r²SCAN predicts that Ni2TaB2 (Cmc2_1, orthorhombic) has a plasma frequency ωp of 3.47 eV, an rms Fermi velocity ⟨v_F²⟩^(1/2) of 3.03 ×10⁵ m/s, a ρ0λ product of 13.4 ×10⁻¹⁶ Ω m², a minimum unscreened plasma frequency of 2.65 eV, a largest principal plasma frequency of 4.44 eV and a ρλ product along the best axis of 8.52 ×10⁻¹⁶ Ω m². r²SCAN predicts that PdRuAs (F-43m, cubic) has a plasma frequency ωp of 5.79 eV, an rms Fermi velocity ⟨v_F²⟩^(1/2) of 6.90 ×10⁵ m/s and a ρ0λ product of 10.3 ×10⁻¹⁶ Ω m². r²SCAN gives GaTi2Zr2C3 (P6_3/mmc, hexagonal) a plasma frequency ωp of 3.23 eV, an rms Fermi velocity ⟨v_F²⟩^(1/2) of 5.23 ×10⁵ m/s, a ρ0λ product of 25.0 ×10⁻¹⁶ Ω m², a minimum unscreened plasma frequency of 1.73 eV, a largest principal plasma frequency of 3.76 eV and a ρλ product along the best axis of 18.6 ×10⁻¹⁶ Ω m². r²SCAN predicts that AuCu3Sr2Sb4 (P-4m2, tetragonal) has a plasma frequency ωp of 4.42 eV, an rms Fermi velocity ⟨v_F²⟩^(1/2) of 7.46 ×10⁵ m/s, a ρ0λ product of 20.5 ×10⁻¹⁶ Ω m², a minimum unscreened plasma frequency of 2.41 eV, a largest principal plasma frequency of 5.14 eV and a ρλ product along the best axis of 15.5 ×10⁻¹⁶ Ω m².